Calculated properties

compound	space group	method	remark	magnetic moment per formula unit [μB]
Pt3 Si5 Th2	#72	r2SCAN meta-GGA	-	0.00
Co1 Ir3 Ni2 Si3	#119	DFT (PBEsol)	another spin order may be lower	1.36
Ge1 Sc4 Te4	#164	r2SCAN+D4	-	0.00
Co1 F6 Sr1 Zn1	#163	r2SCAN+U	-	3.00
O3 S1 Sc1 Ta1	#47	r2SCAN+rVV10	-	0.00
Mn1 Si1	#63	r2SCAN meta-GGA	-	0.00
α-TiCl3	-	rev-vdW-DF2	-	1.0
B6 Li1	#225	DFT (PBE)	-	0.00